Calculated properties

Calculations on a (10-10)-oriented slab of Zr₈NO₂ (roughly 12 angstroms thick, using the ordered phase's crystallographic axes) with DFT (r2SCAN) yield a DOS within ~0.2 eV of E_F of 0.891 states/eV per atom. With HSE12s, we obtain for tetragonal MgTi₂Sn (space group No. 123) a DOS within ~0.2 eV of E_F of 0.605 states/eV per atom and an avg. Fermi velocity v_F of 4.274 10⁵ m/s. Calculations on MoCo5Si4 (space group P4/mmm) with PBEsol+SOC yield a DOS within ~0.2 eV of E_F of 0.685 states/eV per atom, a max. atomic spin moment m_s of 0.475 μ_B and a maximum absolute site-resolved orbital moment m_orb of 0.012 μ_B. With optB86b-vdW, we obtain for trigonal ordered ZrS₁.₅Se₀.₅ (space group No. 156) (in the Mo₂S₃Se lattice) a DOS within ~0.2 eV of E_F of 0.543 states/eV per atom. With TM, we obtain for monoclinic ZrNbAl₆ (space group No. 12) a DOS within ~0.2 eV of E_F of 0.286 states/eV per atom. With DFT-PBEsol, we obtain for Sc4AsS4 (space group I4/m) a DOS within ~0.2 eV of E_F of 0.261 states/eV per atom, a polycrystalline shear modulus in the Voigt-Reuss-Hill approximation of 52.78 GPa, a modulus of elasticity (Hill average) of 129.8 GPa, a C11 of 167.2 GPa, a C12 of 29.09 GPa and a C13 of 31.61 GPa. With r²SCAN+D3(BJ)-ATM, we obtain for orthorhombic ordered LaCuAl₀.₅Ga₂.₅ (space group No. 38) ([001] axis strained uniaxially by -2.4%) a DOS within ~0.2 eV of E_F of 0.351 states/eV per atom, an E_strained − E_unstrained of 3.117 meV per atom and a uniaxial stress (+ tensile, − compressive) of -2.137 GPa. Calculations on cubic CrMo₃ (space group No. 225) (5 GPa) with optB88-vdW yield a DOS within ~0.2 eV of E_F of 0.607 states/eV per atom, a polycrystalline shear modulus in the Voigt-Reuss-Hill approximation of 116.6 GPa, a modulus of elasticity (Hill average) of 306.4 GPa, a C11 of 482.8 GPa, a C12 of 171.2 GPa and a C44 of 95.83 GPa.